Simulation summary

Hg3MnS2F6 (P-3m1) by r²SCAN+U+rVV10 → heat of formation -1.61 eV/atom
orthorhombic Cu3AgAu4 (No. 51) by r²SCAN → heat of formation -0.02 eV/atom
2H-NbS2 (P63/mmc) by r²SCAN+rVV10 → heat of formation -1.22 eV/atom [measured: NbS2 (phase not stated): formation enthalpy -356 kJ/mol, or -1.23 eV/atom (298.15 K)]
tetragonal Y2PtN2 (No. 139) by r²SCAN → heat of formation -1.62 eV/atom
rhombohedral MgZrN2 (No. 166) by r²SCAN → heat of formation -1.60 eV/atom
Ba3Sr3Cu6Mn4O8S6 (P1) by r²SCAN+U → heat of formation -1.75 eV/atom
rhombohedral InGaAsP (No. 160) by r²SCAN+rVV10 → heat of formation -0.34 eV/atom
orthorhombic La3NiGe2 (No. 62) by r²SCAN → heat of formation -0.81 eV/atom
Pd3Pb4 (C2/m) by SCAN (remark: doubtful: it includes the strain energy of another functional's geometry) → heat of formation -0.26 eV/atom
CrCl3 (C2/m) by PBE+D3 (remark: D3 may have made this false) → heat of formation -1.29 eV/atom [measured: formation enthalpy -560 kJ/mol (monoclinic)]
monoclinic La3Pd4Si2 (No. 12) by r²SCAN → heat of formation -0.91 eV/atom
orthorhombic SrCaHf2O6 (No. 44) by r²SCAN (remark: doubtful: two programs disagree under PBEsol) → heat of formation -3.63 eV/atom